DFT results

YVO$_{4}$ [I4$_{1}$/amd]
functional: GGA-PBEsol
unit-cell volume: 315.6 Å³
number of atoms in the cell: 24

ordered BiSeI$_{0.5}$Br$_{0.5}$ [Pm]
functional: HSE06+D3(BJ)
unit-cell volume (6 atoms): 190.7 Å³

TaWSi$_{2}$C$_{4}$ [P3m1]
functional: PET-OMAD-S (machine-learned potential)
unit-cell volume: 94.90 Å³
number of atoms in the cell: 8

TiSiC2 [P3m1]
functional: SevenNet-0 (machine-learned potential)
unit-cell volume (12 atoms): 140.4 Å³

ZrP$_{2}$ [P6/mmm]
functional: HSE
unit-cell volume (Z = 1): 48.49 Å³

BeTiIrAl [F-43m]
functional: HSE
unit-cell volume: 210.2 Å³
number of atoms in the cell: 16

orthorhombic perovskite CaTiO$_{3}$
functional: r²SCANh
unit-cell volume (20 atoms): 221.2 Å³

LuScAs2O8 [I-4m2]
functional: r²SCAN
unit-cell volume: 289.7 Å³
number of formula units Z: 2
volume per atom: 12.07 Å³

Ba$_{3}$SrAl$_{2}$Nb$_{2}$O$_{12}$ [I4mm]
functional: GGA-PBEsol
unit-cell volume: 500.0 Å³
number of formula units Z: 2

spinel CdIn$_{2}$O$_{4}$
functional: LDA
unit-cell volume (56 atoms): 758.0 Å³

Ca$_{3}$PBrCl$_{2}$ [P4/mmm]
functional: BLYP
unit-cell volume (7 atoms): 202.0 Å³

Sr$_{6}$Ca$_{2}$YO$_{9}$ [R-3]
functional: r²SCAN+rVV10
unit-cell volume (hexagonal axes, 54 atoms): 848.3 Å³

La2S2Te [R3m]
functional: r²SCAN+D3(BJ)
unit-cell volume (hexagonal axes): 479.4 Å³
number of atoms in the cell: 15

Ge$_{2}$SnN$_{4}$ [R3m]
functional: PET-OMat-S (machine-learned potential)
unit-cell volume (hexagonal axes, 42 atoms): 479.0 Å³

Mn3(PO4)2 [P21/c]
functional: r²SCAN+U
unit-cell volume (26 atoms): 321.1 Å³

MgIn$_{2}$GaSn$_{2}$ [Ibam]
functional: r²SCAN+D3(BJ)
unit-cell volume (24 atoms): 594.2 Å³

Zn6NiO8 [Fm-3m]
functional: r²SCAN+U
unit-cell volume (Z = 4): 603.6 Å³
volume per atom: 10.06 Å³

BaGeSi [I4$_{1}$md]
functional: r²SCAN
unit-cell volume (12 atoms): 323.8 Å³

CaCuMgVSe4 [Pnma]
functional: r²SCAN
unit-cell volume (Z = 4): 666.2 Å³
volume per atom: 20.82 Å³

Ti$_{2}$NiAg [Fm-3m]
functional: LDA
unit-cell volume: 232.0 Å³
number of atoms in the cell: 16
volume per atom: 14.50 Å³

ScNiGa$_{5}$ [P4/mmm]
functional: r²SCAN
unit-cell volume (7 atoms): 111.5 Å³
volume per atom: 15.93 Å³

KCaAt$_{3}$ [P6$_{3}$/mmc]
functional: GGA-PBEsol
unit-cell volume: 465.2 Å³
number of atoms in the cell: 10
volume per atom: 46.52 Å³

HfSiC$_{2}$ [R3m]
functional: GGA-PBEsol
unit-cell volume (hexagonal axes): 155.6 Å³
number of atoms in the cell: 12
volume per atom: 12.96 Å³

Ca$_{4}$PbTeSe$_{4}$ [I4/m]
functional: r²SCAN+rVV10
unit-cell volume: 555.1 Å³
number of atoms in the cell: 20
volume per atom: 27.75 Å³